Computed values

| Compound | Space group | Functional | Result |
|---|---|---|---|
| PbCsI2Br | Pnma | revPBE | conventional cell volume (Z = 4) 1008 Å³ |
| Si5Ge3Sn2 | R3m | PET-OMat-S (machine-learned potential) | conventional cell volume (hexagonal axes) 727.8 Å³; number of formula units Z 3 |
| CuAl2 (copper dialuminide) | I4/mmm | DFT-PBEsol | conventional cell volume (6 atoms) 85.66 Å³; volume per atom 14.28 Å³ |
| Al4CoY | Cmcm | vdW-DF3-opt2 | conventional cell volume 409.3 Å³; number of formula units Z 4 |